{"compound": "cadmium diphosphide", "space_group": "Pna2_1", "method": "r²SCAN", "Frohlich binding (hole) [meV]": 9, "Frohlich binding (electron) [meV]": 9}
{"compound": "Cd2SiAs4", "space_group": "Pnma", "method": "r²SCAN", "Frohlich binding (hole) [meV]": 6, "Frohlich binding (electron) [meV]": 5}